Computed values

crystal & symmetry & system & functional & remark & result \\
\hline
tetragonal ZnF₂ & - & oxygen substitutional on fluorine (O_{F}) & r2SCAN with HSE06 band edges & further charges may be stable & emission width at 300 K (hole capture at charge -1) 0.68 eV \\
O-form P₂O₅ & - & sulfur substitutional on oxygen (S_{O}), site 16b, x/a = 0.08, y/b = 0.31, z/c = 0.02 & r2SCAN with HSE06 band edges & further charges may be stable & emission width at 300 K (electron capture at charge +1) 0.89 eV \\
ZnSn2O5 & Cmcm & Al on Sn's site & r2SCAN with HSE06 band edges & - & emission width at 300 K (electron capture at charge 0) 0.63 eV \\
InSbO₄ & No. 14 & nickel substitutional on indium (Ni_{In}) & r2SCAN with HSE06 band edges & - & emission width at 300 K (electron capture at charge +1) 0.59 eV \\
zircon-type HoAsO₄ & - & silicon substitutional on arsenic (Si_{As}) & r2SCAN with HSE06 band edges & further charges may be stable & emission width at 300 K (electron capture at charge 0) 0.73 eV \\
ZrO₂ & No. 29 & chlorine substitutional on oxygen (Cl_{O}), site at 0.13 0.43 0.36, multiplicity 4, Wyckoff letter a & r2SCAN with HSE06 band edges & further charges may be stable & emission width at 300 K (hole capture at charge 0) 0.55 eV \\
SnMgAsP & No. 24 & phosphorus vacancy (V_{P}) & r2SCAN+rVV10 with HSE06 band edges & - & emission width at 300 K (hole capture at charge -1) 0.27 eV \\
kyanite (Al₂SiO₅) & - & magnesium substitutional on aluminum (Mg_{Al}), Wyck. 2i, x/a = 0.45, y/b = 0.7, z/c = 0.7 & r2SCAN with HSE06 band edges & further charges may be stable & emission width at 300 K (electron capture at charge 0) 0.86 eV \\
orthorhombic TaLaO₄ & - & chlorine substitutional on oxygen (Cl_{O}), site at 0 0.09 0.58, multiplicity 4, Wyckoff letter a & r2SCAN with HSE06 band edges & further charges may be stable; The perfect crystal gains by a distortion that a defect or a carrier set off in another calculation, so it is probably unstable at 0 K, and these numbers are for the undistorted form & emission width at 300 K (hole capture at charge 0) 0.60 eV \\
Zn2Ti3O8 & P4332 & interstitial Zn & r2SCAN with HSE06 band edges & further charges may be stable & emission width at 300 K (hole capture at charge +1) 0.58 eV \\
M-type LuTaO4 & C2/c & N on O's site, site 8f at 0.25 0.47 0.22 & r2SCAN with HSE06 band edges & - & emission width at 300 K (electron capture at charge 0) 0.68 eV \\
lithium niobate-type TiMgO₃ & - & gadolinium substitutional on magnesium (Gd_{Mg}) & r2SCAN with HSE06 band edges & further charges may be stable & emission width at 300 K (hole capture at charge 0) 0.64 eV \\
defect chalcopyrite Al₂CdTe₄ & - & aluminum self-interstitial (Alᵢ) & r2SCAN+rVV10 with HSE06 band edges & further charges may be stable & emission width at 300 K (hole capture at charge +2) 0.39 eV \\
double perovskite PtZnLa₂O₆ & - & platinum-on-lanthanum antisite defect (Pt_{La}) & r2SCAN with HSE06 band edges & further charges may be stable & emission width at 300 K (electron capture at charge +1) 0.62 eV \\
MgCu₂SiS₄ & No. 31 & cobalt substitutional on magnesium (Co_{Mg}) & r2SCAN with HSE06 band edges & - & emission width at 300 K (hole capture at charge -1) 0.25 eV \\
Sr6SnO8 & Fm-3m & Sr on Sn's site & r2SCAN with HSE06 band edges & - & emission width at 300 K (electron capture at charge -1) 0.51 eV \\
Mg₂GeSe₄ & No. 62 & lithium substitutional on magnesium (Li_{Mg}), Wyck. 4c, x/a = 0.23, y/b = 0.25, z/c = 0.5 & r2SCAN with HSE06 band edges & - & emission width at 300 K (electron capture at charge 0) 0.37 eV \\
YAlF6 & Fm-3m & Al on Y's site & r2SCAN with HSE06 band edges & further charges may be stable & emission width at 300 K (electron capture at charge +1) 1.10 eV \\
double perovskite TiMgLa₂O₆ & - & zirconium substitutional on lanthanum (Zr_{La}) & r2SCAN with HSE06 band edges & further charges may be stable & emission width at 300 K (hole capture at charge 0) 0.62 eV \\